## BiAlSeCl4 (I-4, no. 82)
r2SCAN+rVV10 results
electrons per atom (filled shells, Bi 6s): 1.9
band centre from the valence band top (filled shells, Bi 6s): -9.40 eV
electrons per atom (filled shells, Bi 6p): 2.1
electrons per atom (filled shells, Al 3p): 1.5
electrons per atom (filled shells, Se 4p): 4.4
band centre from the valence band top (filled shells, Se 4p): -1.26 eV